Simulation summary

Zr3PdO (space group Cmcm)
functional: DFT (r2SCAN)
mean Bader basin volume (Zr): 16.2 Å³
mean Bader basin volume (Pd): 25.8 Å³
mean Bader basin volume (O): 10.7 Å³

Tl5SbSe6 (space group C2/m)
functional: r2SCAN+rVV10
states at the Fermi level: 0.18 per eV per atom

3C-SiC (110)–Ir<sub>2</sub>Si interface
functional: r2SCAN with HSE06 band edges
remark: this method failed its lab check
electron barrier: 0.85 eV
hole barrier: 1.37 eV

Sc<sub>3</sub>Sb<sub>2</sub>S (space group P-3m1, no. 164)
functional: r2SCAN+rVV10, from the optical spectrum
plasma energy of the free electrons: 3.27 eV

SnRu<sub>6</sub>Hf<sub>5</sub> (space group Immm, no. 71)
functional: DFT (r2SCAN)
states at the Fermi level per eV per atom of its element (Hf 5d): 0.081
states at the Fermi level per eV per atom of its element (Ru 4d): 0.042
states at the Fermi level per eV per atom of its element (Sn 5s): 0.001
states at the Fermi level per eV per atom of its element (Sn 5p): 0.085

Fe<sub>3</sub>N<sub>2</sub>S (space group Cmc2<sub>1</sub>, no. 36)
functional: DFT (r2SCAN)
net moment: 0.00 μB/atom

MoNbTa<sub>2</sub>S<sub>8</sub> (space group Pmm2, no. 25), Te<sub>S</sub> (next to 2 Mo and 1 Ta), sublattice concentration 1/16
functional: r2SCAN+D3(BJ)
lattice constant a: 3.308 Å
lattice constant b: 12.45 Å
lattice constant c: 5.747 Å
mean distance from the doped site to its 3 nearest neighbours: 2.741 Å
change in volume per atom: 2.971 %

In<sub>2</sub>Se<sub>3</sub> (10-10) with a PtSb (10-11) overlayer
functional: r2SCAN+rVV10
remark: this method failed a lab check: work of separation
work of separation: 1.03 J/m²

ZrMnSi2 (space group Pbam), Mn and Si on each other's sites, charge: 0
functional: DFT (r2SCAN)
energy to exchange two nearby atoms: 2.05 eV

TiLaO<sub>3</sub> (space group R-3c, no. 167)
functional: r2SCAN+U
quadrupole coupling size (Ti): 35.8 MHz
highest NQR line (Ti): 7.68 MHz
field gradient Vzz (O): 1.29 ×10²¹ V/m²
field gradient's asymmetry (O): 0.16
quadrupole coupling size (O): 0.798 MHz
highest NQR line (O): 0.238 MHz

TiV2Al (space group P4/mmm)
functional: r2SCAN + spin-orbit coupling
orbital moments (spins along c, V): -0.018 μB
orbital moments (spins along a, V): -0.018 μB

PrLi<sub>3</sub>Sb<sub>2</sub> (space group P-3m1, no. 164)
functional: DFT (r2SCAN)
interband onset: 0.89 eV
sunlight absorbed by an opaque piece: 59 %
daylight through a 10 nm film: 36 %
width of hyperbolic range: 0.00 eV
mean interband ε2 from 800 to 2500 nm: 5.1